First-principles data

| Compound | Space group | System | Theory | Room-temperature width of the acceptor's emission band [eV] | Defect's Huang-Rhys factor |
|---|---|---|---|---|---|
| Li₂Y₁₄IrO₁₄I₇Br₁₂ | P-1 | Ca-for-Y substitution (Ca_Y) | the study of a defect (r2SCAN, along one configuration coordinate) | 0.39 | 23.1 |